We ran rVV10 on CsInCl3 (I4/m) and found that its lattice constant a is 16.964 Å and its lattice constant c is 11.064 Å.